Calculated properties

With HSE06 with spin–orbit coupling, we obtain for In0.1875Al0.125Ga0.6875As0.3125P0.6875/Al0.875Ga0.125As0.8125P0.1875 on GaAs(001) a CBM of Al0.875Ga0.125As0.8125P0.1875 relative to In0.1875Al0.125Ga0.6875As0.3125P0.6875 of -0.206 eV, a VBM of In0.1875Al0.125Ga0.6875As0.3125P0.6875 relative to Al0.875Ga0.125As0.8125P0.1875 of 0.244 eV, a calculated E_g(In0.1875Al0.125Ga0.6875As0.3125P0.6875) of 1.91 eV and a calculated E_g(Al0.875Ga0.125As0.8125P0.1875) of 1.95 eV. With HSE06 with spin–orbit coupling, we obtain for the AlAs1−xPx (x = 0.3125)/MgS1−xTex (x = 0.125) heterojunction on Ge(110) (remark: this method failed a lab check: barrier for electrons) a CBM of MgS0.875Te0.125 relative to AlAs0.6875P0.3125 of 0.252 eV. With a dielectric-dependent hybrid with spin–orbit coupling, we obtain for SrZr0.25Ge0.75O3/Sr0.5Pb0.5TiO3 on SrTiO3(001) (remark: this method failed a lab check: barrier for electrons) a CBM of Sr0.5Pb0.5TiO3 relative to SrZr0.25Ge0.75O3 of -1.023 eV. With HSE06 with spin–orbit coupling, we obtain for the Si/Si0.71875Ge0.1875Sn0.09375 heterojunction on Si0.6875Ge0.3125(001) a CBM of Si0.71875Ge0.1875Sn0.09375 relative to Si of 0.231 eV, a calculated E_g(Si) of 0.918 eV and a calculated E_g(Si0.71875Ge0.1875Sn0.09375) of 0.742 eV.